Calculated properties

We ran DFT (PBEsol) on Sr$_3$Cu$_2$Sc$_2$O$_5$S$_2$ (I4/mmm) and found that its volume of the conventional unit cell is 418.0 Å³, its number of atoms in the cell is 28 and its volume per atom is 14.93 Å³.
We ran r2SCAN meta-GGA on PbSnZnSe3 (P3m1) (remark: doubtful: it relaxed to a cell whose proportions differ from the given one's by over 8%) and found that its cell volume (Z = 1) is 164.2 Å³ and its volume per atom is 27.37 Å³.
When Mn$_2$ZnN (Cmcm) is calculated with r2SCAN meta-GGA, the volume of the conventional unit cell is 188.5 Å³ and the number of formula units Z is 4.
We ran r2SCAN meta-GGA on CrNi$_6$Al (P4/mmm) and found that its unit cell volume (Z = 1) is 87.36 Å³.
When Ba$_3$SnNb$_2$O$_9$ (P$\bar{3}$m1) is calculated with SevenNet-l3i5 (machine-learned potential), the cell volume (Z = 1) is 241.9 Å³.
We ran DFT (PBEsol) on In$_5$Ga$_2$As$_3$P$_4$ (R3m) and found that its volume of the conventional unit cell (hexagonal axes, 42 atoms) is 1051 Å³.
When SrAsF (Cmcm) is calculated with DFT (PBEsol) (remark: doubtful: it relaxed to a cell whose proportions differ from the given one's by over 8%), the cell volume is 241.7 Å³, the number of atoms in the cell is 12 and the volume per atom is 20.14 Å³.
We ran MACE-MPA-0 (machine-learned potential) on CaCo$_2$TiO$_6$ (R32) and found that its cell volume V (hexagonal axes, Z = 3) is 315.1 Å³.
We ran PET-OMat-S (machine-learned potential) on NbW2V3C3 (R3) and found that its unit cell volume (hexagonal axes) is 325.4 Å³ and its number of formula units Z is 3.
When Co4GeSi3 (R3) is calculated with DFT-LDA, the unit-cell volume (hexagonal axes, 24 atoms) is 257.0 Å³.
When Co$_2$FeO$_6$ (C2/m) is calculated with r2SCAN meta-GGA, the cell volume is 161.8 Å³ and the number of atoms in the cell is 18.
When Si is calculated with DFT (PBEsol), the conventional cell volume (8 atoms) is 160.2 Å³ and the volume per atom is 20.03 Å³.